Compound & Space group & Functional & Solar absorptance of an opaque sample [%] & Visible light transmittance of a 10 nm film [%] & Width of the hyperbolic frequency range [eV] & Mean interband ε″ (800–2500 nm) \\
\hline
PdAuO2 & C2/m & DFT (r2SCAN) & 61 & 43 & 0.00 & 14 \\